| crystal | symmetry | theory | remark | result |
|---|---|---|---|---|
| monoclinic Co(H2PO4)2·2H2O | P21/c | r²SCAN+U+rVV10 shifted to the HSE06 gap | - | direct absorption onset at α = 1 μm⁻¹ 5.59 eV; calculated excess of the optical onset over the energy gap 0.47 eV; direct absorption onset at α = 10 μm⁻¹ 7.51 eV; optical absorption coefficient for vertical transitions at a wavelength of 589 nm 0.00 per μm; ideal PCE at 0.5 μm absorber thickness (direct transitions only) 0.0 % |
| RbCr(C2O4)2·2H2O | C2/m | r²SCAN+U | - | per-atom electron population of the occupied Rb(4p) states 6.0; normalized first moment of the occupied Rb 4p projected density of states about the VBM -8.35 eV; per-atom electron population of the occupied Cr(3d) states 4.1; normalized first moment of the occupied Cr 3d projected density of states about the VBM -2.17 eV; per-atom electron population of the occupied H(1s) states 0.4; normalized first moment of the occupied H 1s projected density of states about the VBM -7.88 eV |
| R-3 Mo3Te4(11-20) on I-42m Cu2CdSiTe4(103) | - | r²SCAN+rVV10 with HSE06 band edges | this method failed a lab check: a barrier's change between two metals on one substrate | Schottky barrier Φn 0.756 eV; Schottky barrier Φp 0.384 eV |
| Ba3ZnIrO6 | C2/c | r²SCAN | - | rigidity modulus 24.5 GPa; Young modulus 67.8 GPa; Poisson's ratio (μ) 0.38; crystal density 7.44 g/cm^3; K 96.1 GPa; universal anisotropy index (5G_V/GR + KV/KR − 6) 13 |